DFT results

W in Im-3m by r2SCAN meta-GGA → volume of the conventional unit cell 31.76 Å³, number of atoms in the cell 2, volume per atom 15.88 Å³
TaNb3W8 in Cm by r2SCAN meta-GGA → unit-cell volume 396.0 Å³, number of formula units Z 2
TaPtGa in P6_3/mmc by r2SCAN meta-GGA → conventional cell volume (6 atoms) 94.30 Å³
Hg3(BF4)2S2 in I-4 by HSE06+D3 → cell volume V (30 atoms) 489.0 Å³
Ta4N in C2/c by r2SCAN meta-GGA → conventional cell volume 310.2 Å³, number of atoms in the cell 20
MgInZr8Cu2 in I4/mmm by r2SCAN meta-GGA → cell volume (24 atoms) 504.3 Å³
Hf2Sn2O in P4/mmm by AM05 → unit cell volume 94.92 Å³, number of atoms in the cell 5, volume per atom 18.98 Å³
CuCo4Pd2Te12 in Cm by r²SCAN+rVV10 → conventional cell volume (38 atoms) 847.0 Å³
LaY5Al4 in P4/mmm by PET-OMat-S (machine-learned potential) → volume of the unit cell 258.2 Å³, number of formula units Z 1
LaAgAl4Ge2 in R-3m by GGA-PBEsol → unit cell volume (hexagonal axes) 493.1 Å³, number of atoms in the cell 24
VIrGa in P-62m by r2SCAN meta-GGA → unit cell volume (Z = 3) 125.6 Å³
Mg8V5O16 in P-1 by r2SCAN meta-GGA → cell volume V (Z = 1) 292.9 Å³, volume per atom 10.10 Å³